| crystal | space group | functional | result |
|---|---|---|---|
| TaNb14Pt intermetallic | Cmmm, #65 | r2SCAN | unscreened Drude plasma frequency ħω_p 5.69 eV; smallest eigenvalue of the unscreened plasma frequency tensor 4.97 eV; lowest plasmon frequency 11.17 eV; quasi-static Q_LSPR (−ε_1/ε_2) at 633 nm 0.41; solar energy absorption of an opaque layer 30 %; fraction of daylight transmitted by a 10-nm-thick film 20 % |
| Mg4PdCu intermetallic | I422, #97 | r2SCAN | unscreened Drude plasma frequency ħω_p 6.68 eV; smallest eigenvalue of the unscreened plasma frequency tensor 6.17 eV; lowest plasmon frequency 10.00 eV; quasi-static Q_LSPR (−ε_1/ε_2) at 633 nm 1.6; solar energy absorption of an opaque layer 19 %; fraction of daylight transmitted by a 10-nm-thick film 31 % |
| CaPd2GaSi (calcium palladium gallium silicide) | P4/nmm, #129 | r2SCAN | unscreened Drude plasma frequency ħω_p 5.59 eV; smallest eigenvalue of the unscreened plasma frequency tensor 4.99 eV; lowest plasmon frequency 14.21 eV; quasi-static Q_LSPR (−ε_1/ε_2) at 633 nm 1.4; solar energy absorption of an opaque layer 26 %; fraction of daylight transmitted by a 10-nm-thick film 42 % |
| LaCu6Ga4 | P-6m2 | r2SCAN | unscreened Drude plasma frequency ħω_p 5.15 eV; smallest eigenvalue of the unscreened plasma frequency tensor 4.72 eV; lowest plasmon frequency 14.03 eV; quasi-static Q_LSPR (−ε_1/ε_2) at 633 nm 0.74; solar energy absorption of an opaque layer 32 %; fraction of daylight transmitted by a 10-nm-thick film 30 % |
| SrYAl4 | F-43m | r2SCAN | unscreened Drude plasma frequency ħω_p 4.21 eV; lowest plasmon frequency 13.37 eV; solar energy absorption of an opaque layer 40 %; fraction of daylight transmitted by a 10-nm-thick film 17 %; absorptive part ε_2 of the interband dielectric function averaged from 800 to 2500 nm 37 |
| Y5AgZn2 intermetallic | I4/mcm, #140 | r2SCAN | unscreened Drude plasma frequency ħω_p 2.06 eV; smallest eigenvalue of the unscreened plasma frequency tensor 1.89 eV; lowest plasmon frequency 12.51 eV; quasi-static Q_LSPR (−ε_1/ε_2) at 633 nm 0.83; solar energy absorption of an opaque layer 37 %; fraction of daylight transmitted by a 10-nm-thick film 42 % |
| Ca2Ir2Si (calcium iridium silicide) | C2/c, #15 | r2SCAN | unscreened Drude plasma frequency ħω_p 2.48 eV; smallest eigenvalue of the unscreened plasma frequency tensor 1.51 eV; lowest plasmon frequency 13.77 eV; solar energy absorption of an opaque layer 53 %; fraction of daylight transmitted by a 10-nm-thick film 33 %; width of the hyperbolic region 0.00 eV |
| Zn4Ga4Sn intermetallic | C2/m, #12 | r2SCAN | unscreened Drude plasma frequency ħω_p 8.43 eV; smallest eigenvalue of the unscreened plasma frequency tensor 7.16 eV; lowest plasmon frequency 13.40 eV; quasi-static Q_LSPR (−ε_1/ε_2) at 633 nm 1.3; solar energy absorption of an opaque layer 15 %; fraction of daylight transmitted by a 10-nm-thick film 11 % |
| La2O3-type uranium sesquinitride | - | r2SCAN | unscreened Drude plasma frequency ħω_p 1.23 eV; smallest eigenvalue of the unscreened plasma frequency tensor 1.16 eV; lowest plasmon frequency 14.91 eV; solar energy absorption of an opaque layer 64 %; fraction of daylight transmitted by a 10-nm-thick film 50 %; width of the hyperbolic region 0.00 eV |
| Sr3Cu2Si2 | C2/m | r2SCAN | unscreened Drude plasma frequency ħω_p 2.68 eV; smallest eigenvalue of the unscreened plasma frequency tensor 1.67 eV; lowest plasmon frequency 11.77 eV; solar energy absorption of an opaque layer 52 %; fraction of daylight transmitted by a 10-nm-thick film 30 %; width of the hyperbolic region 0.00 eV |
| Mg2AuZn6 intermetallic | C2/m, #12 | r2SCAN | unscreened Drude plasma frequency ħω_p 6.23 eV; smallest eigenvalue of the unscreened plasma frequency tensor 5.77 eV; lowest plasmon frequency 11.55 eV; quasi-static Q_LSPR (−ε_1/ε_2) at 633 nm 0.50; solar energy absorption of an opaque layer 27 %; fraction of daylight transmitted by a 10-nm-thick film 15 % |
| AsP2SY4 | P2/m, #10 | r2SCAN | unscreened Drude plasma frequency ħω_p 3.96 eV; lowest plasmon frequency 1.24 eV; width of the transparent window on the high-energy side of the plasmon 0.28 eV; solar energy absorption of an opaque layer 62 %; fraction of daylight transmitted by a 10-nm-thick film 54 %; width of the hyperbolic region 0.00 eV |